Calculated properties

1. V5W7 [No. 12]: r²SCAN (remark: metallic, and in good metals electrons carry most of the heat) B/G ratio 2.88, longitudinal elastic wave velocity (vl) 5.17 km/s, shear wave velocity 2.52 km/s, average speed of sound 2.83 km/s, Debye temperature 344 K, κph,min 0.94 W/(m·K)
2. SrGa2(SeO3)4 [P-1]: r²SCAN B/G ratio 1.82, longitudinal elastic wave velocity (vl) 4.78 km/s, shear wave velocity 2.69 km/s, average speed of sound 3.00 km/s, Debye temperature 372 K, κph,min 0.98 W/(m·K)
3. YPS4 [No. 142]: r²SCAN B/G ratio 1.79, longitudinal elastic wave velocity (vl) 5.10 km/s, shear wave velocity 2.88 km/s, average speed of sound 3.21 km/s, Debye temperature 336 K, κph,min 0.75 W/(m·K)
4. LaYCo2Sn2C [No. 8]: r²SCAN (remark: metallic, and in good metals electrons carry most of the heat) B/G ratio 2.33, longitudinal elastic wave velocity (vl) 4.57 km/s, shear wave velocity 2.39 km/s, average speed of sound 2.67 km/s, Debye temperature 294 K, κph,min 0.71 W/(m·K)
5. PtAgBi2 [No. 164]: r2SCAN+rVV10 (remark: metallic, and in good metals electrons carry most of the heat) B/G ratio 3.59, longitudinal elastic wave velocity (vl) 3.08 km/s, shear wave velocity 1.39 km/s, average speed of sound 1.57 km/s, Debye temperature 161 K, κph,min 0.39 W/(m·K)
6. La2MgAg [No. 123]: r²SCAN (remark: metallic, and in good metals electrons carry most of the heat) B/G ratio 2.09, longitudinal elastic wave velocity (vl) 3.50 km/s, shear wave velocity 1.89 km/s, average speed of sound 2.11 km/s, Debye temperature 203 K, κph,min 0.42 W/(m·K)
7. Sr2NiZn [No. 160]: r2SCAN+rVV10 (remark: metallic, and in good metals electrons carry most of the heat) B/G ratio 2.49, longitudinal elastic wave velocity (vl) 3.16 km/s, shear wave velocity 1.62 km/s, average speed of sound 1.81 km/s, Debye temperature 172 K, κph,min 0.36 W/(m·K)
8. SrMg4Si2 [No. 136]: r²SCAN (remark: metallic, and in good metals electrons carry most of the heat) B/G ratio 1.42, longitudinal elastic wave velocity (vl) 6.24 km/s, shear wave velocity 3.76 km/s, average speed of sound 4.16 km/s, Debye temperature 438 K, κph,min 0.96 W/(m·K)
9. CuAuAl2Se4 [No. 121]: r²SCAN B/G ratio 3.88, longitudinal elastic wave velocity (vl) 4.06 km/s, shear wave velocity 1.78 km/s, average speed of sound 2.01 km/s, Debye temperature 211 K, κph,min 0.53 W/(m·K)
10. Pd4Cu3Ge2 [C2/m]: r²SCAN (remark: metallic, and in good metals electrons carry most of the heat) B/G ratio 3.39, longitudinal elastic wave velocity (vl) 4.73 km/s, shear wave velocity 2.18 km/s, average speed of sound 2.45 km/s, Debye temperature 305 K, κph,min 0.88 W/(m·K)
11. Mn2IrGa [No. 123]: r²SCAN (remark: metallic, and in good metals electrons carry most of the heat) B/G ratio 2.16, longitudinal elastic wave velocity (vl) 4.79 km/s, shear wave velocity 2.56 km/s, average speed of sound 2.86 km/s, Debye temperature 354 K, κph,min 0.95 W/(m·K)
12. Y8AsP3Se4 [No. 166]: r²SCAN (remark: metallic, and in good metals electrons carry most of the heat) B/G ratio 1.51, longitudinal elastic wave velocity (vl) 5.49 km/s, shear wave velocity 3.26 km/s, average speed of sound 3.61 km/s, Debye temperature 374 K, κph,min 0.81 W/(m·K)
13. La3Mg4Ni4 [No. 71]: r²SCAN (remark: metallic, and in good metals electrons carry most of the heat) B/G ratio 3.45, longitudinal elastic wave velocity (vl) 3.91 km/s, shear wave velocity 1.79 km/s, average speed of sound 2.02 km/s, Debye temperature 218 K, κph,min 0.55 W/(m·K)
14. Sr4Mg3Rh2 [No. 12]: r²SCAN (remark: metallic, and in good metals electrons carry most of the heat) B/G ratio 1.95, longitudinal elastic wave velocity (vl) 3.46 km/s, shear wave velocity 1.91 km/s, average speed of sound 2.13 km/s, Debye temperature 203 K, κph,min 0.41 W/(m·K)
15. CsAgP2O6 [No. 14]: r²SCAN B/G ratio 2.75, longitudinal elastic wave velocity (vl) 3.67 km/s, shear wave velocity 1.82 km/s, average speed of sound 2.04 km/s, Debye temperature 238 K, κph,min 0.63 W/(m·K)
16. L12 Cu3Zn: r²SCAN (remark: metallic, and in good metals electrons carry most of the heat) B/G ratio 2.96, longitudinal elastic wave velocity (vl) 4.92 km/s, shear wave velocity 2.38 km/s, average speed of sound 2.67 km/s, Debye temperature 348 K, κph,min 1.0 W/(m·K)
17. FeMo3S4 [P-1]: r²SCAN B/G ratio 2.04, longitudinal elastic wave velocity (vl) 5.21 km/s, shear wave velocity 2.84 km/s, average speed of sound 3.17 km/s, Debye temperature 367 K, κph,min 0.92 W/(m·K)
18. BaScS2F [P4/mmm]: r²SCAN B/G ratio 1.57, longitudinal elastic wave velocity (vl) 5.87 km/s, shear wave velocity 3.44 km/s, average speed of sound 3.82 km/s, Debye temperature 408 K, κph,min 0.91 W/(m·K)
19. La2ZnSnBi3 [No. 115]: r2SCAN+rVV10 (remark: metallic, and in good metals electrons carry most of the heat) B/G ratio 1.87, longitudinal elastic wave velocity (vl) 3.34 km/s, shear wave velocity 1.86 km/s, average speed of sound 2.08 km/s, Debye temperature 199 K, κph,min 0.41 W/(m·K)
20. Sr2MgZn2 [No. 15]: r²SCAN (remark: metallic, and in good metals electrons carry most of the heat) B/G ratio 2.43, longitudinal elastic wave velocity (vl) 3.49 km/s, shear wave velocity 1.80 km/s, average speed of sound 2.01 km/s, Debye temperature 195 K, κph,min 0.42 W/(m·K)
21. InGeSe [No. 166]: r2SCAN+rVV10 B/G ratio 1.70, longitudinal elastic wave velocity (vl) 3.39 km/s, shear wave velocity 1.95 km/s, average speed of sound 2.16 km/s, Debye temperature 214 K, κph,min 0.45 W/(m·K)
22. YRhF7 [No. 14]: r²SCAN B/G ratio 1.64, longitudinal elastic wave velocity (vl) 4.82 km/s, shear wave velocity 2.79 km/s, average speed of sound 3.10 km/s, Debye temperature 384 K, κph,min 1.0 W/(m·K)
23. Ba3Ta2S8 [No. 166]: r2SCAN+rVV10 B/G ratio 2.49, longitudinal elastic wave velocity (vl) 3.74 km/s, shear wave velocity 1.91 km/s, average speed of sound 2.14 km/s, Debye temperature 211 K, κph,min 0.46 W/(m·K)
24. ordered SrRuGe0.5Si0.5 [No. 99]: r²SCAN (remark: metallic, and in good metals electrons carry most of the heat) B/G ratio 1.19, longitudinal elastic wave velocity (vl) 3.65 km/s, shear wave velocity 2.30 km/s, average speed of sound 2.53 km/s, Debye temperature 263 K, κph,min 0.56 W/(m·K)